Ac3Os [R-3] | r2SCAN meta-GGA (remark: the magnetic order is undecided) | net magnetic moment 0.07 μB per atom
Fe4 Mn1 Sc1 [#216] | r2SCAN meta-GGA | density 6.39 g/cm³ | energy above competing phases 71 meV/atom | cohesive energy 4.33 eV/atom | states at Fermi level 1.28 per eV per atom
Cu1 In3 Sb2 Te2 [#115] | r²SCANh | calculated least direct gap 0.58 eV | density 5.78 g/cm³ | energy above competing phases 10 meV/atom
Bi5 Pt1 Sr8 [#82], neutral Bi(Sr) (3-fold site), pure-element reservoirs, 28-atom supercell | HSE06 hybrid DFT (remark: doubtful: it includes the strain energy of another functional's geometry) | formation energy 1.55 eV
Ag1 Fe1 La2 N1 [#123] | r2SCAN meta-GGA | largest spin moment within a sphere 2.20 μB
Co7 W1 (10-11) surface [#187], 2 Co termination above WCo and, on the other side, 2 Co termination above 2 Co and WCo | r2SCAN meta-GGA | mean surface energy 2.72 J/m² | mean tensile surface stress averaged over directions 1.5 N/m
K₂IrCl₅·H₂O [#62] | r2SCAN meta-GGA | rms displacement along one axis at 298 K (K) 0.186 Å | rms displacement along one axis at 298 K (Ir) 0.121 Å | rms displacement along one axis at 298 K (O) 0.152 Å | rms displacement along one axis at 298 K (H) 0.203 Å | rms displacement along one axis at 298 K (Cl) 0.164 Å
CsTlSiSe3 [P-1] | r²SCAN+rVV10 | hole mass (at 10° from a) 0.98 m_e | hole mass (at 13° from the normal to the ab plane) 1.9 m_e | hole mass (normal to the ac plane) 2.8 m_e